Calculated properties

r2SCAN+U+rVV10 run on Ag₆Cl₁₂Ni (R3̄, no. 148) finished: per-atom electron population of the occupied Ag(4d) states = 9.6, DOS-weighted average of E − EF over occupied Ag 4d states = -2.94 eV, per-atom electron population of the occupied Ni(3d) states = 8.3, DOS-weighted average of E − EF over occupied Ni 3d states = -3.52 eV, per-atom electron population of the occupied Cl(3p) states = 5.5, DOS-weighted average of E − EF over occupied Cl 3p states = -2.74 eV
r2SCAN run on barium copper tin sulfide (P3₁21, no. 152) finished: per-atom electron population of the occupied Ba(5p) states = 6.0, DOS-weighted average of E − E_VBM over occupied Ba 5p states = -12.93 eV, per-atom electron population of the occupied Cu(3d) states = 9.8, DOS-weighted average of E − E_VBM over occupied Cu 3d states = -1.79 eV, per-atom electron population of the occupied Sn(5s) states = 1.2, DOS-weighted average of E − E_VBM over occupied Sn 5s states = -9.03 eV
r2SCAN+rVV10 run on AgTe₂ (Pa3̄, no. 205) finished: per-atom electron population of the occupied Ag(4d) states = 9.8, DOS-weighted average of E − EF over occupied Ag 4d states = -4.51 eV, per-atom electron population of the occupied Te(5s) states = 1.9, DOS-weighted average of E − EF over occupied Te 5s states = -11.44 eV, per-atom electron population of the occupied Te(5p) states = 4.3, DOS-weighted average of E − EF over occupied Te 5p states = -3.04 eV
r2SCAN run on IrLa₂Zn₃ (Cm, no. 8) finished: per-atom electron population of the occupied Zn(3d) states = 9.9, DOS-weighted average of E − EF over occupied Zn 3d states = -7.32 eV
r2SCAN+rVV10 run on B₂Br₈NaRb (R3̄, no. 148) finished: per-atom electron population of the occupied Rb(4p) states = 6.0, DOS-weighted average of E − E_VBM over occupied Rb 4p states = -9.12 eV, per-atom electron population of the occupied B(2p) states = 2.2, per-atom electron population of the occupied Br(4p) states = 5.3, DOS-weighted average of E − E_VBM over occupied Br 4p states = -1.57 eV
r2SCAN run on MoTc₃Ti₂ (P4/mmm, no. 123) finished: per-atom electron population of the occupied Ti(3d) states = 2.8, DOS-weighted average of E − EF over occupied Ti 3d states = -1.91 eV, per-atom electron population of the occupied Mo(4d) states = 5.1, DOS-weighted average of E − EF over occupied Mo 4d states = -3.21 eV, per-atom electron population of the occupied Tc(4d) states = 6.2, DOS-weighted average of E − EF over occupied Tc 4d states = -2.33 eV
r2SCAN run on Rb2H7P3O9 (P-1) finished: per-atom electron population of the occupied Rb(4p) states = 6.0, DOS-weighted average of E − E_VBM over occupied Rb 4p states = -7.66 eV, per-atom electron population of the occupied H(1s) states = 0.7, DOS-weighted average of E − E_VBM over occupied H 1s states = -4.51 eV, per-atom electron population of the occupied P(3p) states = 1.5, DOS-weighted average of E − E_VBM over occupied P 3p states = -4.79 eV
r2SCAN run on Sc3AsSe2 (C2/m) finished: per-atom electron population of the occupied Sc(3d) states = 1.9, DOS-weighted average of E − EF over occupied Sc 3d states = -3.28 eV, per-atom electron population of the occupied As(4s) states = 1.6, DOS-weighted average of E − EF over occupied As 4s states = -11.86 eV, per-atom electron population of the occupied As(4p) states = 4.1, DOS-weighted average of E − EF over occupied As 4p states = -3.66 eV